Computed values

Crystal & Space group & Case & Theory & ΔE_Q(Au) [mm/s] \\
\hline
SrEuAuSb & F-43m & 197Au Mössbauer spectrum & r2SCAN+rVV10 & 0.00 \\